First-principles data

We ran r²SCAN+rVV10 on MgIn15Bi4 (space group P4/mmm) and found that its cohesive energy per atom is 2.57 eV per atom, its D(E$_{F}$) is 0.42 per eV per atom, its bare Sommerfeld coefficient is 19.8 mJ/(mol K²), its mass per unit volume is 7.88 g/cc and its E$_{form}$ (SOC) is 0.007 eV per atom.

When CeCmPo$_{6}$ (space group Amm2) is calculated with r²SCAN+rVV10, the cohesive energy per atom is 3.80 eV per atom, the D(E$_{F}$) is 0.33 per eV per atom, the bare Sommerfeld coefficient is 0.94 ×10⁻⁴ k_B/K per atom, the mass per unit volume is 9.94 g/cc, the total magnetic moment is 0.00 μB per formula unit and the E$_{form}$ (SOC) is -0.811 eV per atom.

When Ce2Ni2In (space group P4/mbm) is calculated with DFT (r2SCAN), the cohesive energy per atom is 4.38 eV per atom, the D(E$_{F}$) is 1.32 per eV per atom, the bare Sommerfeld coefficient is 15.50 mJ/(mol K²) and the mass per unit volume is 8.38 g/cc.

When FeCeSi (space group P4/nmm) is calculated with DFT (r2SCAN), the cohesive energy per atom is 4.91 eV per atom, the D(E$_{F}$) is 0.92 per eV per atom, the bare Sommerfeld coefficient is 6.54 mJ/(mol K²) and the mass per unit volume is 6.58 g/cc.

We ran DFT (r2SCAN) on Ce2NiCrS5 (space group Cmc21) and found that its cohesive energy per atom is 5.06 eV per atom, its D(E$_{F}$) is 0.45 per eV per atom, its bare Sommerfeld coefficient is 9.63 mJ/(mol K²) and its mass per unit volume is 5.18 g/cc.

When alpha-Ce$_{2}$S$_{3}$ (space group Pnma) is calculated with DFT (r2SCAN), the cohesive energy per atom is 5.78 eV per atom, the D(E$_{F}$) is 0.19 per eV per atom, the bare Sommerfeld coefficient is 2.25 mJ/(mol K²) and the mass per unit volume is 5.14 g/cc. Experiment gives it a density of 5.18 g/cm³ (α). Experiment gives Ce2S3 (phase not stated) a cohesive energy of 695.88 kcal/mol.

When Hg (space group P6/mmm) is calculated with DFT (r2SCAN), the cohesive energy per atom is 0.47 eV per atom, the D(E$_{F}$) is 0.15 per eV per atom, the bare Sommerfeld coefficient is 0.36 mJ/(mol K²), the mass per unit volume is 12.31 g/cc and the E$_{form}$ (SOC) is 0.027 eV per atom. In experiments on Hg (solid, R-3m), the cohesive energy is 15.45 kcal/mol (heat of sublimation at 0 K). In experiments on Hg (α (trigonal), R-3m), the Sommerfeld coefficient is 1.81 mJ/(mol K²). In experiments on Hg (α, rhombohedral, R-3m), the density is 14.3 g/cm³ (123 K, calculated from lattice constants, X-ray powder diffraction).

When Bi$_{2}$GaIn$_{9}$ (space group P4/mmm) is calculated with DFT (r2SCAN), the cohesive energy per atom is 2.37 eV per atom, the D(E$_{F}$) is 0.40 per eV per atom, the bare Sommerfeld coefficient is 11.3 mJ/(mol K²), the mass per unit volume is 7.80 g/cc and the E$_{form}$ (SOC) is 0.051 eV per atom.

When In$_{5}$Mg (space group P4/mmm) is calculated with DFT (r2SCAN), the cohesive energy per atom is 2.32 eV per atom, the D(E$_{F}$) is 0.41 per eV per atom, the bare Sommerfeld coefficient is 5.76 mJ/(mol K²) and the mass per unit volume is 6.58 g/cc.

When Bi$_{3}$In$_{12}$Mg (space group P4/mmm) is calculated with DFT (r2SCAN), the cohesive energy per atom is 2.31 eV per atom, the D(E$_{F}$) is 0.44 per eV per atom, the bare Sommerfeld coefficient is 16.6 mJ/(mol K²), the mass per unit volume is 7.67 g/cc and the E$_{form}$ (SOC) is 0.026 eV per atom.

We ran r²SCAN+rVV10 on HI$_{8}$ (space group P$\bar{1}$) and found that its cohesive energy per atom is 1.47 eV per atom, its D(E$_{F}$) is 0.26 per eV per atom, its bare Sommerfeld coefficient is 5.40 mJ/(mol K²), its mass per unit volume is 4.85 g/cc and its E$_{form}$ (SOC) is 0.074 eV per atom.

When PdP$_{4}$ (space group P2$_{1}$/c) is calculated with DFT (r2SCAN), the cohesive energy per atom is 3.78 eV per atom, the D(E$_{F}$) is 0.47 per eV per atom, the bare Sommerfeld coefficient is 5.60 mJ/(mol K²) and the mass per unit volume is 4.50 g/cc.